DFT results

crystal  space group  case  theory  remark  result
LiHI  No. 12  -  r²SCAN+rVV10  -  theoretical E_gap 5.2 eV
amorphous Al0.6Sc0.4O1.5 on GaSb  -  -  dielectric-dependent PBE0  a learned potential made the glass; this method failed its lab check  theoretical E_g (insulator) 6.515 eV
PaK2SbO6  No. 123  -  r2SCAN meta-GGA  -  CBM effective mass 1.20 m₀
KZnAs  P63/mmc  electrons  r²SCAN + SOC  -  Seebeck coefficient S at T = 900 K and doping concentration 1e+18 cm⁻³ -383 μV K⁻¹; Seebeck coefficient S at T = 900 K and doping concentration 1e+19 cm⁻³ -209 μV K⁻¹; Seebeck coefficient S at T = 900 K and doping concentration 1e+20 cm⁻³ -127 μV K⁻¹
Mg2Na2F7  No. 227  -  r2SCAN meta-GGA  -  avg. Bader vol. (Na) 8.5 Å3; avg. Bader vol. (Mg) 4.3 Å3; avg. Bader vol. (F) 15.6 Å3
Ca2SrN2  No. 164  hole-type charge carriers  r²SCAN + SOC  -  Seebeck coefficient S at T = 900 K and doping concentration 1e+18 cm⁻³ 823 μV K⁻¹; Seebeck coefficient S at T = 900 K and doping concentration 1e+19 cm⁻³ 624 μV K⁻¹; Seebeck coefficient S at T = 900 K and doping concentration 1e+20 cm⁻³ 427 μV K⁻¹; Seebeck coefficient S at T = 900 K and doping concentration 1e+21 cm⁻³ 235 μV K⁻¹
Rb2CoCl5  P2/m  -  r²SCAN+U+rVV10  -  E_hull 52 meV/atom; density 2.96 g/cm3
Sc5As2Se4  C2/m  -  r²SCAN+rVV10  -  lowest Drude plasma frequency in any crystal direction 2.72 eV; maximum plasma frequency over all directions 3.24 eV; unscreened plasma frequency along a 2.97 eV; ω_p,b 2.80 eV; unscreened plasma frequency along c 2.84 eV; root-mean-square Fermi speed ⟨v_F²⟩^(1/2) 5.46 10⁵ m/s
Mn21Nb2B6  No. 225  -  r2SCAN meta-GGA  -  number of electrons in occupied 4d states per Nb atom 4.4; barycentre of the filled part of the Nb 4d band referenced to the Fermi energy -2.23 eV; number of electrons in occupied 3d states per Mn atom 5.7; barycentre of the filled part of the Mn 3d band referenced to the Fermi energy -2.57 eV; number of electrons in occupied 2p states per B atom 2.9; barycentre of the filled part of the B 2p band referenced to the Fermi energy -3.81 eV
Ga5Sc4Ca  No. 123  -  DFT (PBEsol)  without LO-TO splitting  top zone-centre optical mode 242 cm⁻¹
NpSrCsCl6  No. 163  -  r²SCAN+rVV10  -  atomic volume 37 A^3/atom
ScCs2I5  No. 107  -  r²SCAN+rVV10  -  shortest Sc–I bond length 2.67 angstrom; shortest Cs–I bond length 4.02 angstrom
TiLiO2  No. 141  -  r2SCAN meta-GGA  -  shear modulus G 126 GPa; E-modulus 304 GPa
SnAlHf6  No. 123  119Sn Mössbauer resonance  r2SCAN meta-GGA  -  δ(Sn) relative to CaSnO3 or SnO2 1.40 mm/s; quadrupole splitting ΔE_Q of Sn 0.02 mm/s; zz component of the Sn electric-field-gradient tensor in its principal axis system -0.28 ×10²¹ V/m²; η of the EFG at Sn 0.00
La2CoFeO6  R-3  at 300 K  r²SCAN+U  -  50% quantile of the κ_L-weighted phonon frequency distribution 83 cm⁻¹; 90% quantile of the κ_L-weighted phonon frequency distribution 323 cm⁻¹
thortveitite-type scandium pyrosilicate  -  -  HSE06, on the structure from r²SCAN  -  high-frequency dielectric constant (HSE06) 3.16